DFT results

SCAN run on orthorhombic PtLa in Cmcm finished: V/N = 24.9 Å³ per atom